| compound | space group | functional | result |
|---|---|---|---|
| TlPb2TaO6 | C2/m | r²SCAN | energy above hull 65 meV/atom; cohesive energy 5.05 eV/atom; density 10.42 g/cm³; formation energy with spin-orbit coupling -1.698 eV/atom |
| NiCoCrO4 | P4122 | r2SCAN+U | energy above hull 22 meV/atom; density 5.50 g/cm³ |